Simulation summary

HSE06 hybrid DFT predicts that an oxygen–zirconium divacancy (VO–VZr) in monoclinic ZrO₂ (remark: the host may rearrange around v_O–v_Zr(+2); a lower state of v_O–v_Zr(+2) may be missing; shallow levels aren't counted) has a highest stable charge of 2 e.
HSE06 hybrid DFT gives a defect pair of a Li substitutional on Ga and an interstitial H atom (Li_{Ga}–Hᵢ) in wurtzite GaN (#186) (remark: shallow levels aren't counted) a highest stable charge of 1 e and a lowest stable charge of -1 e.
HSE06 hybrid DFT gives a defect pair of a Si substitutional on La and an interstitial H atom (Si_{La}–Hᵢ) in hexagonal La₂O₃ (remark: shallow levels aren't counted) a highest stable charge of 2 e and a lowest stable charge of -2 e.